Calculated properties

Ag2PtI5 (Cm, monoclinic) was studied in r²SCAN+rVV10, where its Fermi-level density of states equals 0.13 per eV per atom.